At the r2SCAN+U level, CrCu3Tl2F12 [C2/m] shows a ΔEf of -2.15 eV per atom. According to DFT-PBEsol, U2AsN2 [P-3m1] has a ΔEf of -1.29 eV per atom.